First-principles data

With r2SCAN+rVV10, we obtain for Pt3RhTe8 (#12) a modulus of elasticity in shear of 35.9 GPa, a tensile modulus of 88.6 GPa, a Poisson's ratio ν of 0.23, a density ρ of 9.54 g/cc, an incompressibility K of 45.2 GPa and a universal anisotropy index A^U of 2.2.
With r²SCAN, we obtain for Ba2Y2O5 (C2/m) a modulus of elasticity in shear of 44 GPa and a tensile modulus of 116 GPa.
With r²SCAN, we obtain for Ta4SiC2 (Cmcm) a modulus of elasticity in shear of 126 GPa, a tensile modulus of 326 GPa, a Poisson's ratio ν of 0.29, a density ρ of 13.7 g/cc, an incompressibility K of 264 GPa and a universal anisotropy index A^U of 0.62.
With r²SCAN, we obtain for Hf2GeAs3 (P-4m2) a modulus of elasticity in shear of 56 GPa and a tensile modulus of 144 GPa.
Calculations on Nb5Pt4Zn (P4/mmm) with r²SCAN yield a modulus of elasticity in shear of 115 GPa, a tensile modulus of 295 GPa, a Poisson's ratio ν of 0.28, a density ρ of 13.5 g/cc, an incompressibility K of 224 GPa and a universal anisotropy index A^U of 1.0.
Calculations on La8CuSn2 (#12) with r²SCAN yield a modulus of elasticity in shear of 12.6 GPa, a tensile modulus of 33.7 GPa, a Poisson's ratio ν of 0.34, a density ρ of 6.61 g/cc, an incompressibility K of 31.2 GPa and a universal anisotropy index A^U of 3.5.
Calculations on TiO2 (#74) with r2SCAN+U yield a modulus of elasticity in shear of 32 GPa and a tensile modulus of 90 GPa. In the lab, TiO2 (rutile, P42/mnm) shows a shear modulus of 111.5 GPa (polycrystal, 298 K) and a Young's modulus of 283 GPa (ceramic).
Calculations on BaLa2Sc2O7 (#136) with r²SCAN yield a modulus of elasticity in shear of 72.0 GPa, a tensile modulus of 185 GPa, a Poisson's ratio ν of 0.28, a density ρ of 5.85 g/cc, an incompressibility K of 142 GPa and a universal anisotropy index A^U of 0.06.
Calculations on KRh2P2 (I4/mmm) with r²SCAN yield a modulus of elasticity in shear of 37.0 GPa, a tensile modulus of 92.2 GPa, a Poisson's ratio ν of 0.25, a density ρ of 5.09 g/cc, an incompressibility K of 50.2 GPa and a universal anisotropy index A^U of 3.2.
With r2SCAN+rVV10, we obtain for SbSe2 (#164) a modulus of elasticity in shear of 12.6 GPa, a tensile modulus of 33.6 GPa, a Poisson's ratio ν of 0.33, a density ρ of 5.83 g/cc, an incompressibility K of 26.9 GPa and a universal anisotropy index A^U of 3.8.
With GGA-PBEsol, we obtain for Y2Tc3Rh (P63/mmc) a modulus of elasticity in shear of 55 GPa and a tensile modulus of 150 GPa.
With r²SCAN, we obtain for CaNbO3 (#74) a modulus of elasticity in shear of 76.6 GPa, a tensile modulus of 202 GPa, a Poisson's ratio ν of 0.32, a density ρ of 4.87 g/cc, an incompressibility K of 182 GPa and a universal anisotropy index A^U of 0.69.
Calculations on SrCu4P2 (#166) with r²SCAN yield a modulus of elasticity in shear of 30.6 GPa, a tensile modulus of 83.0 GPa, a Poisson's ratio ν of 0.36, a density ρ of 6.13 g/cc, an incompressibility K of 96.3 GPa and a universal anisotropy index A^U of 8.3.
Calculations on GaAlBi2 (#122) with r2SCAN+rVV10 yield a modulus of elasticity in shear of 25.5 GPa, a tensile modulus of 64.3 GPa, a Poisson's ratio ν of 0.26, a density ρ of 6.73 g/cc, an incompressibility K of 45.4 GPa and a universal anisotropy index A^U of 0.52.
Calculations on Mo3Fe2GaN (#227) with r²SCAN yield a modulus of elasticity in shear of 135 GPa and a tensile modulus of 343 GPa.
Calculations on Na4InO (F-43m) with r²SCAN yield a modulus of elasticity in shear of 9 GPa and a tensile modulus of 25 GPa.